[PBEsol+DMFT] rhombohedral AlCr3Mn2Se8 (space group R-3m, no. 166): largest local d moment surviving at long times in the paramagnet = 4.771 Bohr magnetons, instantaneous d-shell moment (maximum over sites) = 4.797 Bohr magnetons
[PBEsol+DMFT] cubic CuCoIrTi (space group F-43m, no. 216), lattice parameters set to TiIrCoAl values: largest local d moment surviving at long times in the paramagnet = 0.540 Bohr magnetons, instantaneous d-shell moment (maximum over sites) = 1.566 Bohr magnetons, quasi-particle mass in units of the bare band mass = 1.519
[PBEsol+DMFT] tetragonal MnBaPF (space group P4/nmm, no. 129): largest local d moment surviving at long times in the paramagnet = 2.156 Bohr magnetons, instantaneous d-shell moment (maximum over sites) = 2.761 Bohr magnetons
[PBEsol+DMFT] orthorhombic CuSiO3 (copper(II) metasilicate) (space group Pmma, no. 51), +3% axial strain along [010] at fixed cross-section (remark: not the ground state): largest local d moment surviving at long times in the paramagnet = 0.861 Bohr magnetons, instantaneous d-shell moment (maximum over sites) = 0.939 Bohr magnetons
[PBEsol+DMFT] tetragonal Pd4RuFe3Sc8 (space group I4/mmm, no. 139): largest local d moment surviving at long times in the paramagnet = 0.188 Bohr magnetons, instantaneous d-shell moment (maximum over sites) = 1.676 Bohr magnetons, quasi-particle mass in units of the bare band mass = 1.154
[PBEsol+DMFT] hexagonal MoNiSb2 (space group P6_3/mmc, no. 194): largest local d moment surviving at long times in the paramagnet = 0.122 Bohr magnetons, instantaneous d-shell moment (maximum over sites) = 1.798 Bohr magnetons, quasi-particle mass in units of the bare band mass = 1.182
[PBEsol+DMFT] monoclinic ReVSe4 (space group Cm, no. 8), at 4 GPa: largest local d moment surviving at long times in the paramagnet = 0.120 Bohr magnetons, instantaneous d-shell moment (maximum over sites) = 1.779 Bohr magnetons, quasi-particle mass in units of the bare band mass = 1.083
[PBEsol+DMFT] tetragonal AgPd2W (space group P4/mmm, no. 123), at 16 GPa: largest local d moment surviving at long times in the paramagnet = 0.027 Bohr magnetons, instantaneous d-shell moment (maximum over sites) = 0.769 Bohr magnetons, quasi-particle mass in units of the bare band mass = 1.018
[PBEsol+DMFT] RhNi6Ag (space group P4/mmm), on the lattice of RhNi6Cu: largest local d moment surviving at long times in the paramagnet = 0.323 Bohr magnetons, instantaneous d-shell moment (maximum over sites) = 1.218 Bohr magnetons, quasi-particle mass in units of the bare band mass = 1.922
[PBEsol+DMFT] rhombohedral AlCrH6 (space group R-3, no. 148): largest local d moment surviving at long times in the paramagnet = 3.336 Bohr magnetons, instantaneous d-shell moment (maximum over sites) = 3.517 Bohr magnetons
[PBEsol+DMFT] cubic Al3IrTi (space group Pm-3m, no. 221), neutral H in an interstitial position, periodic cell with 30 atoms: largest local d moment surviving at long times in the paramagnet = 0.623 Bohr magnetons, instantaneous d-shell moment (maximum over sites) = 1.756 Bohr magnetons
[PBEsol+DMFT] rhombohedral Al3Co3Si (space group R-3m, no. 166), neutral Si vacancy, periodic cell with 28 atoms: largest local d moment surviving at long times in the paramagnet = 0.223 Bohr magnetons, instantaneous d-shell moment (maximum over sites) = 1.317 Bohr magnetons
[PBEsol+DMFT] BaSrRu2O6 (space group P63/mmc), at 2 GPa: largest local d moment surviving at long times in the paramagnet = 0.684 Bohr magnetons, instantaneous d-shell moment (maximum over sites) = 1.655 Bohr magnetons, quasi-particle mass in units of the bare band mass = 1.768
[PBEsol+DMFT] tetragonal Au8V (space group I4/mmm, no. 139) (remark: not the ground state): largest local d moment surviving at long times in the paramagnet = 3.215 Bohr magnetons, instantaneous d-shell moment (maximum over sites) = 3.401 Bohr magnetons
[PBEsol+DMFT] Cr3Si-type NiV3: largest local d moment surviving at long times in the paramagnet = 0.303 Bohr magnetons, instantaneous d-shell moment (maximum over sites) = 1.905 Bohr magnetons, quasi-particle mass in units of the bare band mass = 1.377
[PBEsol+DMFT] orthorhombic TiBr2Cl (space group Amm2, no. 38): largest local d moment surviving at long times in the paramagnet = 0.535 Bohr magnetons, instantaneous d-shell moment (maximum over sites) = 1.437 Bohr magnetons, quasi-particle mass in units of the bare band mass = 1.644